{"formula": "HfTi2Ni4Sb4", "sg": "Ama2", "xc": "PBEsol", "cell volume [Å³]": 811.0, "number of atoms in the cell": 44}
{"formula": "Cd2HgZnSe4", "sg": "Cm", "xc": "Stillinger-Weber (force field)", "cell volume [Å³]": 423.8, "number of formula units Z": 2}
{"formula": "Pd2Ni3In2", "sg": "C2/m", "xc": "HSEsol", "cell volume (14 atoms) [Å³]": 194.9}
{"formula": "Sr3Y3Cu4Si2", "sg": "P3m1", "xc": "r²SCAN", "cell volume (12 atoms) [Å³]": 327.8}
{"formula": "ScIn2", "sg": "P6/mmm", "xc": "r²SCAN", "cell volume [Å³]": 68.38, "number of formula units Z": 1, "volume per atom [Å³]": 22.79}
{"formula": "Y3PbC", "sg": "Pm-3m", "xc": "LDA", "cell volume (Z = 1) [Å³]": 111.4}
{"formula": "SrLuCuSe3", "sg": "Cmcm", "xc": "PET-OMAD-S (machine-learned potential)", "cell volume (Z = 4) [Å³]": 551.3}
{"formula": "Cs2NaNF6", "sg": "Fm-3m", "xc": "r2SCAN+D4+SOC", "cell volume [Å³]": 622.5, "number of formula units Z": 4, "volume per atom [Å³]": 15.56}
{"formula": "Li7TaO6", "sg": "R3", "xc": "PET-OMat-S (machine-learned potential)", "cell volume (hexagonal axes) [Å³]": 395.8, "number of atoms in the cell": 42}
{"formula": "VW4Ge3", "sg": "I4/mcm", "xc": "r²SCAN", "cell volume [Å³]": 471.0, "number of atoms in the cell": 32}
{"formula": "YScGaN3", "sg": "I4mm", "xc": "PBE", "cell volume (Z = 2) [Å³]": 149.3}
{"formula": "MnCoSb2", "sg": "P-3m1", "xc": "r²SCAN", "cell volume (Z = 1) [Å³]": 75.96}
{"formula": "KLaGe2O6", "sg": "Imm2", "xc": "BEEF-vdW", "cell volume [Å³]": 231.4, "number of atoms in the cell": 20, "volume per atom [Å³]": 11.57}
{"formula": "Ir2Pt2AlAs", "sg": "P4mm", "xc": "PBE", "cell volume (6 atoms) [Å³]": 95.68}
{"formula": "K2GeSe3", "sg": "P-1", "xc": "r2SCAN+rVV10", "cell volume (Z = 2) [Å³]": 368.8}
{"formula": "Fe2AlB2", "sg": "Cmmm", "xc": "PBEsol", "cell volume (10 atoms) [Å³]": 88.74}